Calculated properties

Calculations on SrRh$_2$Si$_2$ (strontium rhodium silicide) in I4/mmm with r²SCAN yield an imaginary part of the interband dielectric function at 3 eV of 13 and an imaginary part of the interband dielectric function at 5 eV of 5.7.